First-principles data

Task: estimate the r2SCAN+SOC result for V2NbC2 (R-3m).
Answer: volume of the unit cell (hexagonal axes) 166.9 Å³ and number of formula units Z 3

Task: estimate the DFT-r2SCAN result for HfK2F4BrCl (Cm).
Answer: volume of the unit cell (Z = 2) 388.9 Å³

Task: estimate the DFT (LDA) result for TiHfSe4 (P2/m).
Answer: volume of the unit cell 129.0 Å³ and number of formula units Z 1

Q: What does DFT-HSE06 give for Ta5Cu (P4/mmm)?
A: The volume of the unit cell (Z = 1) is 102.6 Å³.

Q: What does PET-OMat-S (machine-learned potential) give for HgCd2MgSeTe3 (Cm)?
A: The volume of the unit cell is 549.9 Å³, the number of formula units Z is 2 and the volume per atom is 34.37 Å³.

Task: estimate the rVV10 result for GaInSe3 (P2_1/m).
Answer: volume of the unit cell (Z = 2) 282.7 Å³

Task: estimate the r2SCAN+D3(BJ) result for LuS (F-43m).
Answer: volume of the unit cell 205.4 Å³ and number of atoms in the cell 8

Q: What does DFT-r2SCAN give for ZrSrBaS4 (P2_1/m)?
A: The volume of the unit cell is 413.5 Å³ and the number of atoms in the cell is 14.

Task: estimate the PET-OMAD-S (machine-learned potential) result for Sc5YN6 (P-3m1).
Answer: volume of the unit cell 139.8 Å³ and number of atoms in the cell 12

Q: What does RPBE give for MgGeN2 (P3m1)?
A: The volume of the unit cell is 51.65 Å³ and the number of formula units Z is 1.

Q: What does PET-OMat-S (machine-learned potential) give for Pd3FeTi4 (P4/mmm)?
A: The volume of the unit cell (Z = 1) is 120.0 Å³ and the volume per atom is 15.00 Å³.

Task: estimate the DFT-HSE06 result for Mg2B (P-3m1).
Answer: volume of the unit cell 94.93 Å³ and number of formula units Z 2